When NbAl$_{3}$ (space group Pm-3m, #221) is calculated with PET-OMAD-S (machine-learned potential), the cell volume (4 atoms) is 62.16 Å³ and the volume per atom is 15.54 Å³.

When Hf$_{2}$O (space group Pnnm, #58) is calculated with r2SCAN, the volume of the unit cell (6 atoms) is 90.90 Å³.

We ran HSEsol on AgAuI$_{2}$ (space group Ibam, #72) and found that its unit cell volume is 577.9 Å³ and its number of formula units Z is 4.

We ran PBEsol on tetragonal SrC$_{2}$ and found that its unit cell volume (Z = 2) is 112.0 Å³.

We ran r2SCAN on HfZrGa$_{2}$ (space group I4$_{1}$md, #109) and found that its cell volume is 301.0 Å³, its number of formula units Z is 4 and its volume per atom is 18.81 Å³.

We ran PET-OMat-S (machine-learned potential) on MgLaRhSi$_{2}$ (space group I-4m2, #119) and found that its cell volume V is 189.7 Å³, its number of atoms in the cell is 10 and its volume per atom is 18.97 Å³.

When LaPtP (space group P6$_{3}$/mmc, #194) is calculated with r2SCAN, the conventional cell volume (6 atoms) is 127.3 Å³.

When NbZrZn$_{2}$ (space group Cmm2, #35) is calculated with PBE, the unit cell volume is 139.8 Å³ and the number of atoms in the cell is 8.

When CaLa$_{2}$Ni$_{4}$Ga$_{2}$ (space group C2/m, #12) is calculated with r2SCAN, the cell volume is 346.6 Å³, the number of atoms in the cell is 18 and the volume per atom is 19.25 Å³.

We ran GFN1-xTB (tight binding) on brookite (TiO$_{2}$) and found that its cell volume (24 atoms) is 230.4 Å³.

When Mg$_{2}$Ga$_{2}$Se$_{5}$ (space group P-3m1, #164) is calculated with r2SCAN+D3(BJ), the conventional cell volume is 207.3 Å³ and the number of formula units Z is 1.

When Au$_{4}$Cu (space group I4/m, #87) is calculated with EAM (force field), the unit cell volume (10 atoms) is 155.7 Å³.